Y2Ni2Au (Cmmm, no. 65)
functional: r2SCAN
optical absorption per unit volume of a small spherical particle in water between 400 and 700 nm: 20 μm²/μm³
optical absorption per unit volume of a small spherical particle in water between 700 and 1350 nm: 6.1 μm²/μm³

ZrNi2Zn (Fm-3m, no. 225)
functional: r2SCAN
optical absorption per unit volume of a small spherical particle in water between 400 and 700 nm: 15 μm²/μm³
optical absorption per unit volume of a small spherical particle in water between 700 and 1350 nm: 9.0 μm²/μm³

La2MnAgN (P4/mmm, no. 123)
functional: r2SCAN
optical absorption per unit volume of a small spherical particle in water between 400 and 700 nm: 24 μm²/μm³
optical absorption per unit volume of a small spherical particle in water between 700 and 1350 nm: 8.8 μm²/μm³

Sc4Sb2AsS (P2/m, no. 10)
functional: r2SCAN
optical absorption per unit volume of a small spherical particle in water between 400 and 700 nm: 13 μm²/μm³
optical absorption per unit volume of a small spherical particle in water between 700 and 1350 nm: 7.1 μm²/μm³